First-principles data

double perovskite Ba2ErSbO6 was studied in DFT-r2SCAN, where its max. NQR freq. (O) equals 1.24 MHz.
Ra2EuTeO6 (Fm-3m) was studied in DFT-r2SCAN, where its max. NQR freq. (O) equals 1.75 MHz.